Simulation summary

crystal & space group & method & result \\
\hline
CuAg$_4$S$_2$ (copper silver sulfide) & R-3m, No. 166 & r²SCAN & ⟨q$_{Bader}$⟩(Cu) 0.37 e; ⟨q$_{Bader}$⟩(Ag) 0.26 e; ⟨q$_{Bader}$⟩(S) -0.71 e \\
CoPd2Se4 & C2/m & r²SCAN & ⟨q$_{Bader}$⟩(Co) 0.58 e; ⟨q$_{Bader}$⟩(Pd) 0.26 e; ⟨q$_{Bader}$⟩(Se) -0.28 e \\